DFT results

| Crystal | Space group | Method | Minimum anti-site pair energy [eV] |
|---|---|---|---|
| Al₁₆Fe₇Ti₆ | Fm-3m | r2SCAN | 0.26 |